First-principles data

r²SCAN run on monoclinic Ag4CuNiSn2 [#6] finished: volume of the conventional unit cell (Z = 1) = 136.7 Å³
PET-MAD-S 1.6 (machine-learned potential) run on tetragonal GeTi2 [#139] finished: volume of the conventional unit cell (Z = 2) = 95.28 Å³
r2SCAN+rVV10 run on triclinic Cu4FePt3 [#2] finished: volume of the conventional unit cell = 105.0 Å³, number of atoms in the cell = 8
r²SCAN run on trigonal Ba2H2S [#164] finished: volume of the conventional unit cell (Z = 1) = 129.7 Å³
MACE-MPA-0 (machine-learned potential) run on Sc2Y2AlN5 [R3m] finished: volume of the conventional unit cell (hexagonal axes) = 365.8 Å³, number of atoms in the cell = 30
mBEEF run on rhombohedral InMoN2 [#166] finished: volume of the conventional unit cell (hexagonal axes) = 160.0 Å³, number of atoms in the cell = 12, volume per atom = 13.33 Å³
r²SCAN run on triclinic BaFe2GeSe6 [#2] finished: volume of the conventional unit cell = 1100 Å³, number of formula units Z = 4
GGA-PBEsol run on orthorhombic NiPt3Rh3 [#63] finished: volume of the conventional unit cell = 386.0 Å³, number of atoms in the cell = 28